{"compound": "UGa3I7", "space_group": "Cm, No. 8", "method": "r2SCAN+U", "magnetic moment [μB/formula unit]": 2.00}
{"compound": "CuAc2O4", "space_group": "I4/mmm, No. 139", "method": "HSE06 hybrid DFT", "magnetic moment [μB/formula unit]": 0.00}
{"compound": "Ba2ZrMoO6", "space_group": "P4/mmm", "method": "HSE06 hybrid DFT", "magnetic moment [μB/formula unit]": 0.00}
{"compound": "MnSe2", "space_group": "Pa-3", "method": "HSE03", "remark": "doubtful: the k-mesh, or the interpolation on it, may be too coarse; other calculations of this phase find no net moment", "magnetic moment [μB/formula unit]": 1.02}
{"compound": "Co2Fe2N", "space_group": "P4/mmm, No. 123", "method": "LAK", "magnetic moment [μB/formula unit]": 9.09}
{"compound": "GaNaCs2P2", "space_group": "Ibam, No. 72", "method": "HSEsol", "magnetic moment [μB/formula unit]": 0.00}
{"compound": "BiPbTi2", "space_group": "C2, No. 5", "method": "r2SCAN meta-GGA", "magnetic moment [μB/formula unit]": 0.00}
{"compound": "Al6Ni5Co", "space_group": "Cmmm, No. 65", "method": "r2SCAN meta-GGA", "magnetic moment [μB/formula unit]": 0.00}